Computed values

At the r2SCAN level, CaAu<sub>4</sub>Al (Cmcm, No. 63) shows a plasma frequency ω<sub>p</sub> of 5.24 eV, an rms Fermi velocity ⟨v_F²⟩^(1/2) of 8.74 ×10⁵ m/s, an interconnect figure of merit ρλ of 16.3 ×10⁻¹⁶ Ω m², an ω<sub>p</sub>,min of 4.17 eV, a maximum plasma frequency of 5.88 eV and a figure of merit ρλ along the optimal transport axis of 13.2 ×10⁻¹⁶ Ω m².